Sr2MnReO6 (Fm-3m) by AM05 (remark: doubtful) -> average DOS within approximately ±0.2 eV of the Fermi level 0.429 states/eV per atom, near-E_F spin polarization -19.31 %, largest local magnetic moment (spin contribution) 3.189 μB
PtCo2Si2 (platinum cobalt silicide) (P4/mbm) by OFR2 -> average DOS within approximately ±0.2 eV of the Fermi level 0.585 states/eV per atom
Ca2Al3 intermetallic (Fdd2), (100)-oriented surface, 5.1 Å film by LDA -> average DOS within approximately ±0.2 eV of the Fermi level 0.601 states/eV per atom
FePtPd3Ir3 intermetallic (Pmm2) by GGA-PBEsol -> average DOS within approximately ±0.2 eV of the Fermi level 1.087 states/eV per atom, near-E_F spin polarization 0.26 %, largest local magnetic moment (spin contribution) 2.978 μB
HfZr2Ru3 intermetallic (P4/mmm), -4.5% uniaxial strain along [001], other dimensions held by OFR2 -> average DOS within approximately ±0.2 eV of the Fermi level 0.297 states/eV per atom, ΔE vs. the undeformed cell 44.71 meV/atom, uniaxial tensile stress (negative in compression) -19.08 GPa
YRhIn2 intermetallic (Cmcm), +1.6% biaxial strain in the (100) plane by HSE06 -> average DOS within approximately ±0.2 eV of the Fermi level 0.480 states/eV per atom, ΔE vs. the undeformed cell 2.357 meV/atom, half-trace of the in-plane stress tensor (compression negative) 0.772 GPa
Ba2Sr2Zn intermetallic (I4/mmm) by GGA-PBEsol -> average DOS within approximately ±0.2 eV of the Fermi level 1.159 states/eV per atom
FeGeOS (P4/nmm) by LDA (VWN) -> average DOS within approximately ±0.2 eV of the Fermi level 0.722 states/eV per atom, near-E_F spin polarization -46.66 %, largest local magnetic moment (spin contribution) 3.071 μB